First-principles data

Task: estimate the r²SCAN result for LaAu₆Al₄ (P6̄m2, no. 187).
Answer: bulk modulus B_0 121 GPa

Q: What does strained cells' stresses (r2SCAN+U+rVV10) give for Rb₂CuScCl₆ (Fm3̄m, no. 225) (temperature: 300, bands: hse06, carriers: electrons, doping: 19)?
A: The longitudinal modulus used as AMSET input is 57 GPa.